First-principles data

We ran PBEsol on Ta2VN3 (P-6) and found that its unit cell volume is 63.12 Å³ and its number of formula units Z is 1. When Hg3InGa2C3 (P-62m) is calculated with PBEsol, the volume of the unit cell (9 atoms) is 156.7 Å³ and the volume per atom is 17.41 Å³. When HoAu2 (I4/mmm) is calculated with optB88-vdW, the unit cell volume is 124.9 Å³ and the number of atoms in the cell is 6. When TiMo2Ru3 (P4/mmm) is calculated with PET-OMAD-S (machine-learned potential), the volume of the unit cell (Z = 1) is 85.56 Å³. When CBrF3 (trifluorobromomethane) (Cmc21) is calculated with r2SCAN+D3(BJ), the cell volume is 337.9 Å³, the number of atoms in the cell is 20 and the volume per atom is 16.89 Å³. We ran AM05 on rokühnite (H4FeO2Cl2) and found that its cell volume V (Z = 2) is 217.1 Å³ and its volume per atom is 12.06 Å³. When CaPd3 (R-3m) is calculated with r2SCAN, the unit cell volume (hexagonal axes) is 658.1 Å³ and the number of formula units Z is 9. When ScTiN (P-6m2) is calculated with LDA, the volume of the unit cell is 79.01 Å³ and the number of formula units Z is 2.